Calculated properties

derived from AMSET without the carriers' screening of phonons (r2SCAN's bands fitted to HSE06's, with spin-orbit coupling), and from the phonons' Boltzmann equation (r2SCAN) gives MgCd7O8 in P3m1 a peak p-type ZT at 600 K with the lattice thermal conductivity scaled from 300 K of 0.123.

derived from AMSET without the carriers' screening of phonons (r2SCAN's bands fitted to HSE06's, with spin-orbit coupling), and from the phonons' Boltzmann equation (r2SCAN+rVV10) gives K$_2$ZnSe$_2$ in No. 72 a peak p-type ZT at 600 K with the lattice thermal conductivity scaled from 300 K of 0.142.

derived from AMSET without the carriers' screening of phonons (r2SCAN's bands fitted to HSE06's, with spin-orbit coupling), and from the phonons' Boltzmann equation (r2SCAN+rVV10) predicts that orthorhombic AgInS$_2$ (temperature: 300) has a peak p-type ZT at 600 K with the lattice thermal conductivity scaled from 300 K of 0.86.

derived from AMSET without the carriers' screening of phonons (r2SCAN's bands fitted to HSE06's, with spin-orbit coupling), and from the phonons' Boltzmann equation (r2SCAN) predicts that stannite CuZn$_2$GaSe$_4$ has a peak p-type ZT at 600 K with the lattice thermal conductivity scaled from 300 K of 0.181.

derived from AMSET without the carriers' screening of phonons (r2SCAN's bands fitted to HSE06's, with spin-orbit coupling), and from the phonons' Boltzmann equation (r2SCAN+rVV10) predicts that Cu$_4$MgNb$_2$Te$_8$ in No. 121 has a peak p-type ZT at 600 K with the lattice thermal conductivity scaled from 300 K of 0.45.

derived from AMSET without the carriers' screening of phonons (r2SCAN's bands fitted to HSE06's, with spin-orbit coupling), and from the phonons' Boltzmann equation (r2SCAN) predicts that Ba2InSbO6 in Fm-3m has a peak p-type ZT at 600 K with the lattice thermal conductivity scaled from 300 K of 0.111.

derived from AMSET without the carriers' screening of phonons (r2SCAN's bands fitted to HSE06's, with spin-orbit coupling), and from the phonons' Boltzmann equation (r2SCAN) predicts that RuTeSe in P213 has a peak p-type ZT at 600 K with the lattice thermal conductivity scaled from 300 K of 0.316.